Task: estimate the r2SCAN+rVV10 with HSE06 band edges result for Se on the Zn site (Se_Zn) in ZnMgSe₂ [P-4m2].
Answer: FWHM at 300 K of the luminescence from hole capture by a centre of charge -1 0.60 eV

Q: What does DFT (r2SCAN) give for YBaGe₄N₇ [P6₃mc] (at 600 kelvin)?
A: The cubic force at classical thermal amplitudes (% of harmonic) is 20, the 4ph percentage of the scattering rate of heat-carrying modes is 19 and the percentage contribution of tunneling to thermal conductivity is 13.

Q: What does r2SCAN+rVV10 give for hexagonal Ti₅Si₃ (10-10) on an orthorhombic Zn₂SnO₄ (100) [spinel (110)] substrate (remark: this method failed a lab check: work of separation)?
A: The work per unit area to separate the interface into two free surfaces is 3.70 J/m².

Q: What does r2SCAN+D3(BJ) give for SnPtS2Se2 [P-3m1] (+2% biaxial strain in the (0001) plane, other dimensions held) (remark: without LO-TO splitting)?
A: The top zone-centre optical mode is 330 cm-1.